{"formula": "beta-gallia", "case": "In_{Ga}–Al_{Ga} center", "xc": "hybrid DFT (HSE06)", "remark": "shallow levels aren't counted", "energetically favoured charge state throughout the gap [e]": 0}